First-principles data

According to r2SCAN+DMFT at 600 K with a fixed double counting, HfCoGe (P-62m) has a relative change in resistivity for a tenfold reduction in the assumed scattering rate of 65 %. At the r2SCAN+DMFT at 600 K with a fixed double counting level, full-Heusler VFe2Si shows a relative change in resistivity for a tenfold reduction in the assumed scattering rate of 53 %. According to r2SCAN+DMFT at 600 K with J = 0.85 eV and a fixed double counting, Mn6RuRh (P4/mmm) (j: 0.85, double counting: fixed, bands: r2scan, kelvin: 600) has a relative change in resistivity for a tenfold reduction in the assumed scattering rate of 4 %, a thermoelectric power factor S²σ of the paramagnetic phase at 600 K from DMFT of 0.1 μW/(cm K²) and a paramagnetic DMFT electronic thermal conductivity at 600 K of 11.9 W/(m·K). At the r2SCAN+DMFT at 600 K with a fixed double counting level, Rh4La3CaO14 (R-3m) (double counting: fixed, bands: r2scan, kelvin: 600) shows a relative change in resistivity for a tenfold reduction in the assumed scattering rate of 45 % and a paramagnetic DMFT electronic thermal conductivity at 600 K of 4.0 W/(m·K).